First-principles data

When a (302)-oriented surface of CaLu$_2$O$_4$ (#62) is calculated with r²SCAN, the specific surface energy is 1.28 J m⁻².

We ran r²SCAN on Ba2HfNbN4 (P4mm) and found that its maximum ρλ over the transport axes is 30.7 ×10⁻¹⁶ Ω m².

When unstrained NH4I (Fm-3m) is measured, the refractive index is 1.633 (extrapolated to infinite wavelength). When NH$_4$I (#44) (with the lattice vectors of NH$_4$At) is calculated with GGA-PBEsol, the frequency of the lowest Γ-point optical mode (negative values denote imaginary frequencies) is -84.10 cm-1, the mean clamped-ion dielectric constant is 2.828 and the static refractive index n(0) averaged over directions is 1.681.

We ran HSE on NiIrCuGe (F-43m) and found that its computed band gap is 0.00 eV.

When F vacancy in SrSc2F8 (C2/m) (site 4i at 0.39 0 0.22) is calculated with r2SCAN with HSE06 band edges, the ZPL position for hole capture by a center of charge 0 is 7.03 eV, the reorganisation energy λ for hole capture by a centre of charge 0 is 1.74 eV, the mean phonon energy ħω for hole capture at q = 0 is 46 meV, the lower limit on the Huang–Rhys factor for hole capture by a center of charge 0 is 38.0, the classical barrier for nonradiative hole capture in charge state 0 is 4.01 eV and the photoluminescence peak energy for radiative recombination of a valence-band hole with the defect in charge state 0 is 5.29 eV.

When C$_8$H$_6$O$_4$ (#2) is calculated with r2SCAN+rVV10, the CBM effective mass is 3.80 m_0.

As measured, La2ZnSe4 (phase not stated) has a band gap of 1.86 eV. When La$_2$ZnSe$_4$ (#227) is calculated with GW (G0W0 from r2SCAN), the computed band gap is 1.33 eV.

When Ra2CaPaO6 (C2/m) is calculated with r²SCAN, the net magnetization is 0.067 T and the spin polarisation P(E$_F$) is -99 %.

When a dilute Cu solute in Ni2P (P-62m) is calculated with r²SCAN (remark: it replaces P; with a chemical potential of -0.6 eV for the replaced atom), the solution energy E$_{sol}$ (elemental solute reference) is 0.29 eV.

When a (33$\bar{1}$)-oriented surface of MgBe$_2$Te$_3$ (#9) is calculated with r²SCAN, the specific surface energy is 0.38 J m⁻².

When LaNi$_3$Zn$_9$ (#12) is calculated with r²SCAN, the mean Bader charge on lanthanum atoms is 1.42 e, the mean Bader charge on nickel atoms is -0.41 e and the mean Bader charge on zinc atoms is -0.02 e.

We ran r2SCAN+rVV10 on C$_{10}$H$_{12}$N$_4$O (#13) and found that its E above hull is 220 meV/atom, its energy of cohesion is 4.80 eV per atom and its density is 1.40 g cm⁻³.

We ran r2SCAN+U on BaNi(SeO$_3$)$_2$ (#15) and found that its hole effective mass along b is 2.1 m_0, its hole mass 28° off [10$\bar{1}$] is 5.1 m_0 and its hole mass 10° off [101] is 13 m_0.

When Ca2RuIr3Ge4 (P-4m2) is calculated with r²SCAN, the DOS at E$_F$ is 0.42 per eV per atom.

When IrRhCoCu (#156) is calculated with HSE, the magnetic moment per atom is 0.88 Bohr magnetons per atom.

We ran r²SCAN on LaYMn$_2$Si$_4$ (#6) and found that its DOS at E$_F$ is 0.43 per eV per atom.

When Nb$_3$Te(100) (Pm$\bar{3}$n)/Mg(10$\bar{1}$0) (P6$_3$/mmc) is calculated with r2SCAN+rVV10, the work of separation (WoS) is 2.31 J m⁻², the shortest nearest-neighbor distance across the interface is 2.78 Å and the Φ(Nb$_3$Te) − Φ(Mg) is 0.22 eV.

When γ-BiB$_3$O$_6$ (#14) is calculated with r²SCAN, the elastic constant C$_{46}$ is 3.6 GPa.

We ran HSE on a (11$\bar{1}$)-oriented surface of K$_4$(H$_6$TeO$_6$)(P$_4$O$_{12}$)·2H$_2$O (#15) (HO (out of KHO) termination above a half layer of H, O, H (out of HOP), HO (out of HO$_3$), O (out of KH$_2$O), TeO (out of TeO$_2$), KH$_2$ (out of KH$_2$O), HO$_3$, OP (out of HOP) and O, from the bulk band edges) and found that its surface electron affinity (EA) is 2.11 eV.

We ran r²SCAN on BaPd$_2$InSb (#129) and found that its reflectance trough wavelength is 400 nm and its reflectance R(λ$_{dip}$) is 30 %.

We ran r2SCAN with HSE06 band edges on V$_{\mathrm{Sb}}$ in BiSnSbO$_6$ (#163) (growth conditions giving the lowest defect formation energy) and found that its formation energy E$_f$ of the defect with charge -5 for a Fermi level at the top of the valence band is 13.85 eV.

When MnGe2 (I4/mcm) is calculated with r²SCAN, the density is 7.29 g cm⁻³, the E$_{hull}$ (compound itself excluded from the hull) is 172 meV/atom, the energy of cohesion is 3.59 eV per atom and the DOS(E$_F$) is 0.46 per eV per atom.

When Sc$_3$MgRu$_2$ (#123) is calculated with r²SCAN, the plasma energy ħω_p is 4.67 eV, the root mean square (RMS) electron velocity on the Fermi surface is 5.21 ×10⁵ m/s, the interconnect figure of merit ρλ is 12.3 ×10⁻¹⁶ Ω m², the min. plasma freq. is 4.53 eV, the maximum plasma frequency is 4.95 eV and the ρ × λ (best axis) is 11.5 ×10⁻¹⁶ Ω m².

We ran r²SCAN on W4Cr9 (R-3m) and found that its electronic density of states N(E$_F$) with SO coupling is 0.61 per eV per atom and its cohesive energy with SOC is 4.50 eV per atom.